compound, symmetry, functional, result
OsFrCl6, #15, r2SCAN+rVV10, distance to the next valence band of its spin 0.01 eV
CuKF3, #127, r²SCAN, distance to the next valence band of its spin 0.00 eV
briartite (FeCu2GeS4), -, r²SCAN, distance to the next valence band of its spin 0.02 eV
FeRb3Se4, #5, r2SCAN+rVV10, distance to the next valence band of its spin 0.26 eV
quadruple perovskite Cr4Cu3BiO12, #204, r2SCAN+U, distance to the next valence band of its spin 0.00 eV
CoNa2O3, #12, r2SCAN+U, distance to the next valence band of its spin 0.39 eV
NpK3Cl7, #8, r2SCAN+rVV10, distance to the next valence band of its spin 0.00 eV; distance to the valence top of the other spin 0.31 eV
ScFeTeO6, #102, r2SCAN+U, distance to the next valence band of its spin 0.29 eV
Sr6MnN5, P63/mcm, r²SCAN, distance to the next valence band of its spin 0.00 eV
CsVHP3O10, C2/c, r2SCAN+U, distance to the next valence band of its spin 0.11 eV
AgGeF6, #2, r²SCAN, distance to the next valence band of its spin 0.21 eV
K3CrRh2Se6, C2/m, r²SCAN, distance to the next valence band of its spin 0.01 eV
VFeK2S4, #70, r2SCAN+rVV10, distance to the next valence band of its spin 0.00 eV
NpLaLi2O2Te2, #99, r²SCAN, distance to the next valence band of its spin 0.03 eV
Np3Ba2Se8, #12, r2SCAN+rVV10, distance to the next valence band of its spin 0.06 eV
Ga4InTe7, #31, r2SCAN+rVV10, distance to the next valence band of its spin 0.00 eV